Simulation summary

| Crystal | Symmetry | Method | Incompressibility [GPa] |
|---|---|---|---|
| YNiAg | Cmcm | PBEsol | 102 |